Simulation summary

1. ScAg2Al in Fm-3m, no. 225, (1 1 1) slab, top layer a half-occupied layer of Ag, then Al: r2SCAN meta-GGA work function 4.14 eV
2. La2IrPdAs2O2 in P-4m2, no. 115, (1 0 2) slab, top layer PdO, then As: r2SCAN meta-GGA work function 3.33 eV
3. CuAl2-type Cr2B, (1 0 0) slab, top layer B, then Cr: r2SCAN meta-GGA work function 4.88 eV; vs measured: Cr2B (phase not stated): work function = 2.58 eV (298 K)
4. YNiGa in Pnma, (100) surface, ending in half a plane of Y over Ga: r2SCAN meta-GGA work function 3.37 eV